Computed values

| Compound | Space group | System | Method | Remark | Result |
|---|---|---|---|---|---|
| Cu₂ScInO₄ | P3̄m1, #164 | Mg replacing Cu (Mg(Cu)), at the defect's most favorable μ limit | r2SCAN with HSE06 band edges | further charges may be stable | formation energy with Fermi level at valence band top (charge +1) 0.95 eV; formation energy with Fermi level at valence band top (charge 0) 2.99 eV |
| BaGe₂As₂ | P4₂mc, #105 | As-site vacancy (V(As)), at the defect's most favorable μ limit | r2SCAN+rVV10 with HSE06 band edges | - | formation energy with Fermi level at valence band top (charge +1) 1.42 eV; formation energy with Fermi level at valence band top (charge 0) 1.47 eV; formation energy with Fermi level at valence band top (charge -1) 1.67 eV |
| stannite-type Cu₂CdSiTe₄ | - | Al replacing Si (Al(Si)), at the defect's most favorable μ limit | r2SCAN+rVV10 with HSE06 band edges | - | formation energy with Fermi level at valence band top (charge 0) 0.62 eV; formation energy with Fermi level at valence band top (charge -1) 0.66 eV |
| beta-PtO₂ | - | Ni replacing Pt (Ni(Pt)), chemical potential limit: equilibrium with host decomposition phases | r2SCAN with HSE06 band edges | further charges may be stable | formation energy with Fermi level at valence band top (charge 0) 1.02 eV; formation energy with Fermi level at valence band top (charge -1) 2.03 eV; formation energy with Fermi level at valence band top (charge -2) 3.46 eV |
| Ba3InSe4Br | I4/mcm | Sn on In's site, in the growth that favours it most | r2SCAN+rVV10 with HSE06 band edges | - | formation energy with Fermi level at valence band top (charge +1) -1.25 eV; formation energy with Fermi level at valence band top (charge 0) 0.93 eV; formation energy with Fermi level at valence band top (charge -1) 3.18 eV |
| orthorhombic Lu₂Mo₃O₁₂ | - | Lu interstitial (Luᵢ), at the defect's most favorable μ limit | r2SCAN with HSE06 band edges | - | formation energy with Fermi level at valence band top (charge +3) -7.52 eV; formation energy with Fermi level at valence band top (charge +2) -4.18 eV; formation energy with Fermi level at valence band top (charge +1) 0.04 eV; formation energy with Fermi level at valence band top (charge 0) 4.80 eV |
| BaAgSb | P6₃/mmc, #194 | Sb-site vacancy (V(Sb)), at the defect's most favorable μ limit | r2SCAN+rVV10 with HSE06 band edges | - | formation energy with Fermi level at valence band top (charge +2) 2.15 eV; formation energy with Fermi level at valence band top (charge +1) 1.38 eV |
| zinc-blende CdSe | F-43m | Ni on Cd's site, in the growth that favours it most | r2SCAN+rVV10 with HSE06 band edges | - | formation energy with Fermi level at valence band top (charge +2) 1.24 eV; formation energy with Fermi level at valence band top (charge +1) 0.51 eV; formation energy with Fermi level at valence band top (charge 0) 0.66 eV; formation energy with Fermi level at valence band top (charge -1) 2.36 eV |
| SrCu2GeSe4 | Ama2 | La on Sr's site, in the growth that favours it most | r2SCAN with HSE06 band edges | - | formation energy with Fermi level at valence band top (charge +1) -0.16 eV; formation energy with Fermi level at valence band top (charge -1) 2.90 eV |
| K₂Cd(SeO₃)₂ | R3̄m, #166 | Cd interstitial (Cdᵢ), at the defect's most favorable μ limit | r2SCAN with HSE06 band edges | further charges may be stable | formation energy with Fermi level at valence band top (charge +1) 1.68 eV; formation energy with Fermi level at valence band top (charge 0) 4.79 eV |
| Zr₃O₃N₂ | Cm, #8 | C replacing O (C(O)), 2a site (0.55, 0, 0.01), most favorable growth conditions for the defect | r2SCAN with HSE06 band edges | further charges may be stable | formation energy with Fermi level at valence band top (charge +4) -1.87 eV; formation energy with Fermi level at valence band top (charge +3) -0.81 eV; formation energy with Fermi level at valence band top (charge +2) 0.33 eV; formation energy with Fermi level at valence band top (charge +1) 2.22 eV; formation energy with Fermi level at valence band top (charge 0) 4.54 eV; formation energy with Fermi level at valence band top (charge -1) 5.95 eV |
| MoSeS | P-3m1 | Ni on Mo's site, in the growth that favours it most | r2SCAN+rVV10 with HSE06 band edges | further charges may be stable | formation energy with Fermi level at valence band top (charge +2) 3.25 eV; formation energy with Fermi level at valence band top (charge +1) 2.69 eV; formation energy with Fermi level at valence band top (charge 0) 2.75 eV; formation energy with Fermi level at valence band top (charge -1) 3.30 eV; formation energy with Fermi level at valence band top (charge -2) 4.33 eV; formation energy with Fermi level at valence band top (charge -3) 5.92 eV |